First-principles data

| crystal | symmetry | case | theory | result |
|---|---|---|---|---|
| NiPd12Cu6 | R-3 | - | DFT (r2SCAN) | total magnetic moment per atom 0.16 μ_B/atom |
| B2 YbTl(111) surface | - | Tl termination above Yb | DFT (r2SCAN) | vacuum work function 3.98 eV |
| tetragonal TeO2 (101) grown on hexagonal WSe2 (0001) | - | - | r2SCAN+rVV10 | work of separation 0.27 J/m²; shortest interfacial contact distance 3.32 Å; interface dipole potential 0.05 eV |
| C16H14F2N2O2 | P-1, No. 2 | - | r2SCAN+rVV10 | hole effective mass at 3° from the normal to the bc plane 4.8 m₀; hole effective mass at 4° from the b axis 10 m₀; mh* (3° from c*) 42 m₀ |
| Ca4Bi2O | I4/mmm | - | r2SCAN+rVV10 | lowest zone-centre optical mode frequency 63 1/cm; maximum zone-center phonon frequency with LO-TO splitting 374 1/cm |
| Cd2 Cs3 Rb1 Sn2 | Pm, No. 6 | - | r2SCAN shifted to the HSE06 gap | computed energy difference ΔE (absorption onset minus band gap) 0.10 eV; direct-transition absorption onset at α = 10 × 10⁴ cm⁻¹ 1.52 eV; 589 nm absorption coefficient due to k-conserving transitions 39 per μm; theoretical maximum power conversion efficiency of a 0.5 μm thick solar cell from direct absorption 18.9 % |
| Ba5SnMo4O18 | C2 | - | DD-r2SCANH with spin-orbit coupling | DD-r²SCANH Eg(min. direct) − Eg(fundamental) 0.00 eV |
| Zr2NbReS8 | Imm2 | +1.5% uniaxial strain along [001] | BEEF-vdW | density of states within about 0.4 eV of the Fermi energy 0.301 states/eV per atom |